Rb2InGe4As7 [#8]; r²SCAN+rVV10; G-modulus 18 GPa; modulus of elasticity in tension 42 GPa
LiSrCrF6 [P312], neutral H interstitial, 27-atom cell; SCAN+rVV10; net magnetic moment of the simulation cell (spin only) 10 Bohr magnetons; max. atomic spin moment m_s 3.679 Bohr magnetons
Ba2TiPoO6 [Fm-3m]; DFT-r2SCAN; average electron effective mass 2.10 m_e
Ti5Se4 [#87]; DFT-r2SCAN; highest phonon frequency ω_max 311 1/cm; average phonon frequency 196 1/cm; T_D derived from the average phonon frequency 375 K; largest phonon band gap 8 1/cm; zero-point energy 36.4 meV/atom; specific heat at constant volume at 298 K 0.373 J/g·K
AgTaCl6 [#148], pressurized to 0.5 GPa; DFT-PBEsol; volume 24 Å^3/atom
LaSc5Ir4 [#123]; DFT-r2SCAN; volume 19 Å^3/atom
Hg0.4375Cd0.5625Se0.875Te0.125/Hg0.6875Cd0.3125Se on Hg0.6875Cd0.3125Se(001); HSE06+SOC; E_c(second layer) - E_c(first layer) -0.325 eV; E_v(first layer) - E_v(second layer) 0.017 eV; calculated energy gap of the first layer 0.507 eV; calculated energy gap of the second layer 0.199 eV
Cs2NbNiS4 [#70]; r²SCAN+rVV10; ΔE_hull 14 meV/atom; cohesive energy (E_coh) 4.46 eV/atom; mass per unit volume 3.81 g/cc
LaCo3Ni2 [#191]; DFT-r2SCAN; real part of the dielectric function at 633 nm -4.2; dielectric loss factor ε″ at 633 nm wavelength 23
δ-ZnAu2(CN)4 [#15]; DFT-r2SCAN; 2p-projected electron count per N site in the occupied bands 3.8; occupied N 2p band center relative to the valence band maximum -3.94 eV
SrLaTa2O3N3 [#1]; r²SCAN+SOC; relaxation-time-normalized electrical conductivity of the undoped crystal along its most conductive axis at 900 K 0.0040 ×10¹⁸ per Ω m s; undoped σ/τ along the second-best conducting axis at 900 K 0.0021 ×10¹⁸ per Ω m s; undoped electrical conductivity over relaxation time along the third principal axis at 900 K 0.0014 ×10¹⁸ per Ω m s
La7Ir5In6Ge3 [#174]; DFT-r2SCAN; formation enthalpy -0.8 eV/atom